Calculated properties

According to r²SCAN, MnCoZn<sub>4</sub> (space group P4/mmm) (-2% uniaxial strain along [100]) has a density of states within about 0.2 eV of the Fermi level of 0.522 states/eV per atom, a spin polarisation near the Fermi level of -48.80 % and a largest spin moment on one atom of 3.941 μB.
At the OFR2 level, MnNiZn<sub>2</sub> (space group I4/mmm) (at 3 GPa) shows a density of states within about 0.2 eV of the Fermi level of 0.368 states/eV per atom, a mean Fermi velocity of 5.462 10⁵ m/s, a spin polarisation near the Fermi level of -26.05 % and a largest spin moment on one atom of 3.432 μB.